## SnCd3S3Te (R3m, rhombohedral)
evGW0@r²SCAN results
computed band gap: 2.1 eV

## C5H14ClN3 (P21/c, monoclinic), P = 4 GPa
DSH results
computed band gap: 7.8 eV